r2SCAN+rVV10 predicts that melt-quenched amorphous As$_{14}$Se$_{86}$ (remark: a learned potential made the glass) has a vibrational entropy at 300 K of 5.30 k_B per atom and a zero-point energy of 24.7 meV/atom.